DFT results

Calculations on Ti2Ru5SiB2 [P4/mbm] with r2SCAN meta-GGA yield a mean Bader basin volume V_Bader of Ti of 9.3 Å³, a mean Bader basin volume V_Bader of Ru of 15.7 Å³, a mean Bader basin volume V_Bader of Si of 10.6 Å³ and a mean Bader basin volume V_Bader of B of 7.2 Å³.
With r2SCAN meta-GGA, we obtain for Co5Ir4 [I4/mmm] a mean Bader basin volume V_Bader of Co of 10.0 Å³ and a mean Bader basin volume V_Bader of Ir of 15.8 Å³.